DFT results

- PbZnHg2S4 [I-42m]: r2SCAN conventional cell volume (16 atoms) 416.8 Å³, volume per atom 26.05 Å³